r2SCAN gives LaRuRhP2 (I-4m2) a CIE L* of 73, a CIELAB a* (+ red, − green) of 3, a color parameter b* of -1 and a CIELAB chroma of 4.
r2SCAN predicts that La2Pt3Ga6 (P-62m) has a CIE L* of 76, a CIELAB a* (+ red, − green) of 7, a color parameter b* of 6 and a CIELAB chroma of 9.
r2SCAN predicts that SrMg8Ir4 (I4/mmm) has a DOS at the Fermi level of 0.53 per eV per atom.
r2SCAN+rVV10 with HSE06 band edges gives Fm-3m VH2(111) on Fm-3m SrO(100) (remark: this method failed a lab check: a barrier's change between two metals on one substrate) a Schottky barrier to the conduction band of 1.62 eV and a Schottky barrier to the valence band of 3.15 eV.
r2SCAN+SOC predicts that holes in CuTaO3 (Pnma) (remark: The undoped crystal's own electrons and holes change the coefficient by 10 μV/K or more up to 10¹⁸ per cm³ at 600 K and up to 10²⁰ at 900 K, and the second set's often at heavier doping and lower temperature too. Those values, of which some even have their sign reversed, hang on the gap, and on giving electrons and holes the same relaxation time. r2SCAN usually makes a gap too narrow. HSE06 gives these bands a gap of 2.03 eV; The holes are so heavy that they may hop rather than move in bands, which the calculation assumes) has a Seebeck coefficient S at T = 600 K and doping concentration 1e+18 cm⁻³ of 328 uV/K, a Seebeck coefficient S at T = 600 K and doping concentration 1e+19 cm⁻³ of 647 uV/K, a Seebeck coefficient S at T = 600 K and doping concentration 1e+20 cm⁻³ of 456 uV/K and a Seebeck coefficient S at T = 600 K and doping concentration 1e+21 cm⁻³ of 258 uV/K.
r2SCAN gives interstitial C in amorphous MgAl2O4 (mean over sites, Fermi level at the valence band's top, against graphite) (remark: the same calculation in HSE06 failed its lab check; a learned potential made the glass) a formation energy of the -3 charge state of 14.19 eV.
r2SCAN gives Hf2Ni9Ge (P4/mmm) a shortest Ni–Ge distance of 2.48 Å, a d_NN(Ni–Ni) of 2.48 Å and a shortest Hf–Ni distance of 2.59 Å.
r2SCAN predicts that Li2PrCoH8 (P-3m1) has a CBM effective mass of 0.66 m0.